{"formula": "Hf3GeO8", "sg": "P-43m, cubic", "case": "Ge-on-Hf antisite (Ge_Hf)", "xc": "r²SCAN with HSE06 band edges", "trap level Et − Ev (+1/0) [eV]": 0.92, "trap depth Ec − Et (+1/0) [eV]": 5.18, "trap level Et − Ev (0/-2) [eV]": 3.92, "trap depth Ec − Et (0/-2) [eV]": 2.19}
{"formula": "alpha-CaF2", "case": "substitutional La impurity at the Ca site complexed with a substitutional La impurity at the Ca site (La_Ca–La_Ca)", "xc": "hybrid DFT (HSE06)", "remark": "the host may rearrange around La_Ca–La_Ca(-1); the host may rearrange around La_Ca–La_Ca(-2)", "trap level Et − Ev (-1/-2) [eV]": 9.40, "trap depth Ec − Et (-1/-2) [eV]": 0.05}